{"compound": "potassium yttrium fluoride K3YF6", "space_group": "P21/c, #14", "method": "rev-vdW-DF2", "unit-cell volume [Å³]": 373.0, "number of formula units Z": 2}